Q: What does HSE give for triclinic SrCa2CuF8 (P-1)?
A: The largest unsigned sphere-projected magnetic moment among copper sites is 0.81 μB.

Q: What does HSE give for o-Mo9Se11?
A: The largest unsigned sphere-projected magnetic moment among molybdenum sites is 0.34 μB.

Task: estimate the HSE result for orthorhombic C12H14CuN4O4 (Fdd2).
Answer: largest unsigned sphere-projected magnetic moment among copper sites 0.72 μB

Q: What does HSE give for MnI2F2 (Cmmm)?
A: The largest unsigned sphere-projected magnetic moment among manganese sites is 3.17 μB.

Task: estimate the HSE result for trigonal KNiCoCl6 (P312).
Answer: largest unsigned sphere-projected magnetic moment among nickel sites 1.69 μB

Q: What does HSE give for K4U3NpO12 (Im-3m)?
A: The largest unsigned sphere-projected magnetic moment among neptunium sites is 1.83 μB and the largest unsigned sphere-projected magnetic moment among uranium sites is 0.89 μB.

Q: What does HSE give for K3Cu2MnBr9 (P-3m1)?
A: The largest unsigned sphere-projected magnetic moment among manganese sites is 4.33 μB, the largest unsigned sphere-projected magnetic moment among copper sites is 0.38 μB and the largest unsigned sphere-projected magnetic moment among bromine sites is 0.13 μB.

Task: estimate the HSE result for trigonal KSnVCl6 (P312).
Answer: largest unsigned sphere-projected magnetic moment among vanadium sites 1.77 μB

Q: What does HSE give for rhombohedral Ba4Cr2WMoO12 (R-3m)?
A: The largest unsigned sphere-projected magnetic moment among chromium sites is 2.37 μB and the largest unsigned sphere-projected magnetic moment among molybdenum sites is 1.05 μB.

Task: estimate the HSE result for monoclinic Mn2Cr3O12 (P21/c).
Answer: largest unsigned sphere-projected magnetic moment among manganese sites 3.24 μB and largest unsigned sphere-projected magnetic moment among chromium sites 0.10 μB

Task: estimate the HSE result for cubic Cs2LiMoBr6 (Fm-3m).
Answer: largest unsigned sphere-projected magnetic moment among molybdenum sites 2.25 μB

Task: estimate the HSE result for orthorhombic TlFeMo2O8 (Pnma).
Answer: largest unsigned sphere-projected magnetic moment among iron sites 4.07 μB

Task: estimate the HSE result for rhombohedral Ni5V(PO4)6 (R3).
Answer: largest unsigned sphere-projected magnetic moment among nickel sites 1.85 μB and largest unsigned sphere-projected magnetic moment among oxygen sites 0.33 μB

Task: estimate the HSE result for rhombohedral Ba7Ir(BO3)6 (R-3).
Answer: largest unsigned sphere-projected magnetic moment among iridium sites 0.52 μB

Q: What does HSE give for orthorhombic Sr3VO6 (Cmc21)?
A: The largest unsigned sphere-projected magnetic moment among oxygen sites is 0.48 μB.

Task: estimate the HSE result for rhombohedral Li2FePuO6 (R3).
Answer: largest unsigned sphere-projected magnetic moment among iron sites 3.98 μB and largest unsigned sphere-projected magnetic moment among plutonium sites 1.57 μB